DFT results

Compound; Space group; Case; experiment; Functional; Remark; Result
RuAgO₃; R-3; (10-14) slab, top layer O, then O and RuO, from the bulk band edges; -; r2SCAN; -; surface ionization potential (IP) 5.8 eV
Ba₂LaC₃O₉F; P2₁/m; (001) slab, top layer O, then C, from the bulk band edges; -; r2SCAN; -; surface ionization potential (IP) 6.0 eV
FeBi₃O₆; Cmc2₁; (110) slab, top layer O, then Bi, O and Fe, from the bulk band edges; -; r2SCAN+U; -; surface ionization potential (IP) 5.5 eV
AgSbAsO₆; C2/c; (11-3) slab, top layer O, then half a layer of Ag, AsO₂ and O, from the bulk band edges; -; r2SCAN; -; surface ionization potential (IP) 7.4 eV
BiAl₂As; I-42d; (101) slab, top layer half a layer of Al, then Bi, from the bulk band edges; -; HSE06; -; surface ionization potential (IP) 5.3 eV
wurtzite zinc monosulfide; P6₃mc; (11-20) slab, top layer ZnS, then ZnS, from the bulk band edges; ZnS (phase not stated): surface ionisation energy = 7.5 eV; HSE06; -; surface ionization potential (IP) 6.7 eV
ferric niobate; C2/m; (100) slab, top layer O, then Nb, from the bulk band edges; -; HSE06; -; surface ionization potential (IP) 10.3 eV
CdO; -; (10-10) film, about 13 Å thick; -; HSEsol; -; ionization potential (IP) 6.5 eV
Ti₂GaSbO₈; Immm; (100) slab; -; r2SCAN; -; surface ionization potential (IP) 7.8 eV
Zn₂HgSe₃; Cc; (010) slab, top layer HgZnSe, then Se, from the bulk band edges; -; r2SCAN+rVV10; -; surface ionization potential (IP) 5.8 eV
C₈H₉CoNO₆; P-1; (010) slab, top layer H, then H, O and H, from the bulk band edges; -; HSE06; -; surface ionization potential (IP) 5.8 eV
fluorite-type barium dichloride; -; (110) slab, top layer BaCl₂, then BaCl₂, from the bulk band edges; -; r2SCAN+rVV10; -; surface ionization potential (IP) 7.0 eV
WV₂Bi₂Cs₂O₁₂; C2/c; (010) slab; -; PBEsol; -; surface ionization potential (IP) 5.8 eV
antifluorite dipotassium hexachloroplatinate; Fm-3m; (111) slab, top layer KCl₃, then Pt, from the bulk band edges; -; r2SCAN+rVV10; -; surface ionization potential (IP) 7.0 eV
CuSi2P3; Cc; (110) surface, ending in Cu over P and Cu, from the bulk band edges; -; r2SCAN; -; surface ionization potential (IP) 4.6 eV
RuSbTe; P21; (001) surface, ending in Sb over Te, from the bulk band edges; -; HSE06; -; surface ionization potential (IP) 5.4 eV
trisodium arsenide; P6₃/mmc; (10-11) slab, top layer Na, then 2 Na, from the bulk band edges; -; r2SCAN; -; surface ionization potential (IP) 2.7 eV
Bi₂SrO₄; R-3m; ultrathin sheet, 2 layers; -; LAK; -; surface ionization potential (IP) 4.6 eV
C54 Al₂Ru; -; (111) slab, top layer Al, then Al and Ru, from the bulk band edges; -; HSE06; -; surface ionization potential (IP) 3.9 eV
orthorhombic perovskite scandium orthoaluminate; -; (121) slab; -; r2SCAN; -; surface ionization potential (IP) 6.8 eV
Mn₃Rb₂O₄; C2/c; (20-1) slab, top layer O, then MnO, from the bulk band edges; -; r2SCAN+U; -; surface ionization potential (IP) 2.9 eV
CrSrF₄; I4/mcm; (101) slab, top layer F, then Sr, from the bulk band edges; -; HSE06; -; surface ionization potential (IP) 4.6 eV
SnCaBa₂S₄; P2/m; (10-1) slab, top layer S, then BaSn, from the bulk band edges; -; r2SCAN+rVV10; -; surface ionization potential (IP) 4.0 eV
alpha-yttrium sulfofluoride; -; (100) slab, 20.5 Å film; -; r2SCAN+D3(BJ)+SOC; -; surface ionization potential (IP) 5.8 eV
rock-salt lead monotelluride; Fm-3m; (111) slab, top layer half a layer of Pb, then Te, from the bulk band edges; PbTe (Fm-3m): surface ionisation energy = 5 eV (photoemission threshold); r2SCAN+rVV10; -; surface ionization potential (IP) 4.3 eV
Pt₃MnO₈; -; neutral Va_Pt center in a sheet, 36-atom cell; -; r2SCAN; not the ground state; ionization potential (IP) 7.6 eV
HfCuKSe₃; Cmcm; (010) slab; -; r2SCAN; -; surface ionization potential (IP) 1.9 eV
ZnHgSeTe; Pmn2₁; (010) slab, 8.7 Å film; -; N12-SX; doubtful: this k-mesh is coarse for a metal; surface ionization potential (IP) 5.2 eV
Cs2InSbCl6; Fm-3m; (111) surface; -; r2SCAN+rVV10; -; surface ionization potential (IP) 4.6 eV
Sn₃GeO₅; P2₁; (101) slab, top layer Sn, then Sn and 2 O, from the bulk band edges; -; HSE06; -; surface ionization potential (IP) 5.3 eV
potassium dititanate; C2/m; (001) slab; -; r2SCAN; -; surface ionization potential (IP) 5.3 eV
Ti2Ni2GaSb; I-42d; (101) surface, ending in Ni over TiSb, Ni and TiGa, from the bulk band edges; -; r2SCAN; -; surface ionization potential (IP) 4.5 eV